r²SCAN+rVV10 run on GaRhSe3 in Pnma, #62 finished: avg. Bader charge (Ga) = 1.05 e, avg. Bader charge (Rh) = 0.37 e, avg. Bader charge (Se) = -0.47 e
DFT-r2SCAN run on TbMn6Ge6 in P6/mmm finished: avg. Bader charge (Tb) = 1.49 e, avg. Bader charge (Mn) = 0.27 e, avg. Bader charge (Ge) = -0.51 e
DFT-r2SCAN run on TaNi2 in I4/mmm, #139 finished: avg. Bader charge (Ta) = 1.28 e, avg. Bader charge (Ni) = -0.64 e
DFT-r2SCAN run on SrAu2Zn4 in P4_2/mnm, #136 finished: avg. Bader charge (Sr) = 1.42 e, avg. Bader charge (Au) = -1.13 e, avg. Bader charge (Zn) = 0.21 e
DFT-r2SCAN run on wurtzite GeSi in P63mc finished: avg. Bader charge (Ge) = -0.35 e, avg. Bader charge (Si) = 0.35 e
r²SCAN+rVV10 run on Y5InSe4 in I4/m, #87 finished: avg. Bader charge (Y) = 1.69 e, avg. Bader charge (In) = -2.05 e, avg. Bader charge (Se) = -1.60 e
DFT-r2SCAN run on Sc6Ru7Al16 in Fm-3m, #225 finished: avg. Bader charge (Sc) = 1.45 e, avg. Bader charge (Ru) = -4.47 e, avg. Bader charge (Al) = 1.41 e
DFT-r2SCAN run on Co3Ni4Pt4 in Immm finished: avg. Bader charge (Co) = 0.51 e, avg. Bader charge (Ni) = 0.22 e, avg. Bader charge (Pt) = -0.60 e
r²SCAN+rVV10 run on Ag2SnTe2 in Pm finished: avg. Bader charge (Ag) = 0.15 e, avg. Bader charge (Sn) = 0.71 e, avg. Bader charge (Te) = -0.51 e
DFT-r2SCAN run on La2Pd12As7 in P-3 finished: avg. Bader charge (La) = 1.62 e, avg. Bader charge (Pd) = -0.17 e, avg. Bader charge (As) = -0.16 e
DFT-r2SCAN run on HfNiP in P6_3/mmc, #194 finished: avg. Bader charge (Hf) = 1.80 e, avg. Bader charge (Ni) = -0.64 e, avg. Bader charge (P) = -1.16 e
r²SCAN+rVV10 run on C2H5BrN6PbS in P2_1/c, #14 finished: avg. Bader charge (Pb) = 1.27 e, avg. Bader charge (C) = 1.20 e, avg. Bader charge (N) = -0.83 e, avg. Bader charge (H) = 0.43 e, avg. Bader charge (S) = -0.14 e, avg. Bader charge (Br) = -0.71 e
r²SCAN+U run on Rb2HgNpBr6 in R3 finished: avg. Bader charge (Rb) = 0.88 e, avg. Bader charge (Hg) = 0.01 e, avg. Bader charge (Np) = 2.18 e, avg. Bader charge (Br) = -0.66 e
r²SCAN+rVV10 run on BaYAgTe2Se in Cmcm, #63 finished: avg. Bader charge (Ag) = 0.07 e, avg. Bader charge (Ba) = 1.43 e, avg. Bader charge (Y) = 1.90 e, avg. Bader charge (Te) = -1.13 e, avg. Bader charge (Se) = -1.15 e
r²SCAN+rVV10 run on C5H12ClNO in P2_1/c, #14 finished: avg. Bader charge (C) = 0.17 e, avg. Bader charge (H) = 0.19 e, avg. Bader charge (O) = -1.19 e, avg. Bader charge (N) = -1.15 e, avg. Bader charge (Cl) = -0.76 e
r²SCAN+U run on BiMn(BO3)2 in P-1 finished: avg. Bader charge (Bi) = 2.09 e, avg. Bader charge (Mn) = 1.92 e, avg. Bader charge (B) = 2.41 e, avg. Bader charge (O) = -1.47 e
r²SCAN+rVV10 run on Rb3VO2S2 in Fmm2, #42 finished: avg. Bader charge (Rb) = 0.83 e, avg. Bader charge (V) = 1.97 e, avg. Bader charge (O) = -1.07 e, avg. Bader charge (S) = -1.16 e
DFT-r2SCAN run on Co3Ni2Ir4 in C2/m, #12 finished: avg. Bader charge (Co) = 0.42 e, avg. Bader charge (Ni) = 0.11 e, avg. Bader charge (Ir) = -0.37 e
DFT-r2SCAN run on Ti12RhAl3 in P4/mmm finished: avg. Bader charge (Ti) = 0.55 e, avg. Bader charge (Rh) = -2.43 e, avg. Bader charge (Al) = -1.38 e
DFT-r2SCAN run on YAgSnS3 in C2/m finished: avg. Bader charge (Ag) = 0.38 e, avg. Bader charge (Y) = 2.01 e, avg. Bader charge (Sn) = 1.14 e, avg. Bader charge (S) = -1.18 e
r²SCAN+rVV10 run on C32H16F12N6O4S8Zn in P-1 finished: avg. Bader charge (Zn) = 1.41 e, avg. Bader charge (C) = 0.47 e, avg. Bader charge (O) = -1.21 e, avg. Bader charge (N) = -1.29 e, avg. Bader charge (H) = 0.12 e, avg. Bader charge (S) = 0.27 e
r²SCAN+rVV10 run on La8AsP3S4 in R-3m, #166 finished: avg. Bader charge (La) = 1.65 e, avg. Bader charge (As) = -1.75 e, avg. Bader charge (P) = -1.83 e, avg. Bader charge (S) = -1.49 e
DFT-r2SCAN run on Ba8Ca2Mg in C2/m, #12 finished: avg. Bader charge (Ba) = 0.41 e, avg. Bader charge (Ca) = -0.86 e, avg. Bader charge (Mg) = -1.53 e
r²SCAN+rVV10 run on Rb4Pu3SnTe8 in R-3m, #166 finished: avg. Bader charge (Rb) = 0.78 e, avg. Bader charge (Pu) = 1.63 e, avg. Bader charge (Sn) = 0.77 e, avg. Bader charge (Te) = -1.10 e
DFT-r2SCAN run on SrCaB2O5 in Pbca, #61 finished: avg. Bader charge (Sr) = 1.67 e, avg. Bader charge (Ca) = 1.62 e, avg. Bader charge (B) = 2.41 e, avg. Bader charge (O) = -1.62 e
DFT-r2SCAN run on Ca2Mg5As3N2 in I4/mmm finished: avg. Bader charge (Ca) = 1.42 e, avg. Bader charge (Mg) = 1.66 e, avg. Bader charge (As) = -2.12 e, avg. Bader charge (N) = -2.39 e
DFT-r2SCAN run on Mg8Au6Al in R-3, #148 finished: avg. Bader charge (Mg) = 1.56 e, avg. Bader charge (Au) = -2.35 e, avg. Bader charge (Al) = 1.63 e
r²SCAN+rVV10 run on Cs7TaO6 in Ibam finished: avg. Bader charge (Cs) = 0.78 e, avg. Bader charge (Ta) = 2.70 e, avg. Bader charge (O) = -1.36 e
r²SCAN+rVV10 run on Ba6Pt2Cu in C2/m, #12 finished: avg. Bader charge (Ba) = 0.83 e, avg. Bader charge (Pt) = -1.80 e, avg. Bader charge (Cu) = -1.35 e
DFT-r2SCAN run on Ti6InSn in Amm2, #38 finished: avg. Bader charge (Ti) = 0.55 e, avg. Bader charge (In) = -1.53 e, avg. Bader charge (Sn) = -1.76 e
DFT-r2SCAN run on Co3Ni2Pt2 in C2/m finished: avg. Bader charge (Co) = 0.37 e, avg. Bader charge (Ni) = 0.19 e, avg. Bader charge (Pt) = -0.74 e
DFT-r2SCAN run on AgS in P6_3/mmc, #194 finished: avg. Bader charge (Ag) = 0.45 e, avg. Bader charge (S) = -0.45 e